First-principles data

Cu₂HgGeTeSe₃ [No. 8]
functional: HSE06 + spin-orbit coupling
largest eigenvalue of the hole effective mass tensor: 1.0 m_e
valence band DOS mass: 0.43 m_e
Nv at 300 K: 7.1e+18 cm⁻³

Bi2MnSe4 [C2/m]
functional: HSE06
largest eigenvalue of the hole effective mass tensor: 0.92 m_e
valence band DOS mass: 0.70 m_e
Nv at 300 K: 1.5e+19 cm⁻³

Cu₂HgGeSe₂S₂ [No. 5]
functional: HSE06 + spin-orbit coupling
largest eigenvalue of the hole effective mass tensor: 1.7 m_e
valence band DOS mass: 0.65 m_e
Nv at 300 K: 1.3e+19 cm⁻³